DFT results

compound; symmetry; method; result
SrAgO2; C2/m, no. 12; r²SCAN; "unit-cell volume 246.6 Å³; number of formula units Z 4"
FeGa2Se4; I-42m, no. 121; GGA-PBE; "unit cell volume 349.1 Å³; number of atoms in the cell 14"
AsNO; Cc, no. 9; HSE06; cell volume V (12 atoms) 182.0 Å³
Si; Ia-3; GGA-PBE; unit cell volume (16 atoms) 296.3 Å³
Be2Hf; P6/mmm, no. 191; MACE-MPA-0 (machine-learned potential); cell volume V (Z = 1) 39.49 Å³
K3NiOTe; P21/m; r²SCAN; "cell volume 360.8 Å³; number of atoms in the cell 12"
nickel digermanide (NiGe2); Fm-3m, no. 225; r2SCAN+rVV10; "volume of the unit cell (Z = 4) 181.6 Å³; volume per atom 15.13 Å³"
V5Mo4Mn; P4/mmm, no. 123; r²SCAN; volume of the conventional unit cell (10 atoms) 141.5 Å³
KAsS2; R-3; r2SCAN+rVV10; "volume of the conventional unit cell (hexagonal axes) 1974 Å³; number of formula units Z 18"
RaThBr6; Cmme, no. 67; r2SCAN+rVV10; unit cell volume (Z = 4) 1083 Å³
In; Pm-3m; GGA-PBEsol; "cell volume 27.33 Å³; number of atoms in the cell 1; volume per atom 27.33 Å³"
Sc3AgIn2; P4/mmm; GGA-PBEsol; unit cell volume (Z = 1) 125.6 Å³
Hf3PO; Cmcm, no. 63; r²SCAN; unit-cell volume (Z = 4) 307.2 Å³
NaAu4Bi2; R-3m, no. 166; GGA-PBE; "cell volume V (hexagonal axes) 479.1 Å³; number of formula units Z 3; volume per atom 22.81 Å³"
VFe2Pd; P4/mmm; r²SCAN; "unit cell volume 52.48 Å³; number of atoms in the cell 4"
Cr3Pb3STe5; Cm, no. 8; GGA-PBEsol; cell volume (Z = 2) 628.9 Å³
TiPtAg2; P21/m, no. 11; r2SCAN+rVV10; "cell volume V 129.2 Å³; number of formula units Z 2"
PtNi3Si8; R-3m, no. 166; MACE-MPA-0 (machine-learned potential); unit cell volume (hexagonal axes, Z = 3) 512.2 Å³
YAuGa; P63/mmc, no. 194; r²SCAN; volume of the conventional unit cell (Z = 2) 124.6 Å³
B20 RhGe; P213; MACE-MPA-0 (machine-learned potential); cell volume V (8 atoms) 120.4 Å³
Ag3SbSe2S2; C2, no. 5; r2SCAN+rVV10; "unit cell volume 389.4 Å³; number of formula units Z 2"
GaBNAs; P-6m2, no. 187; PET-OMAD-S+D3(BJ) (machine-learned potential); "conventional cell volume 61.26 Å³; number of atoms in the cell 4"
Pb3Sn2S3Se2; Cm, no. 8; PET-MAD-S 1.6 (machine-learned potential); volume of the unit cell (Z = 2) 541.1 Å³
RePd7Pt; Imm2; r²SCAN; "conventional cell volume 267.8 Å³; number of formula units Z 2; volume per atom 14.88 Å³"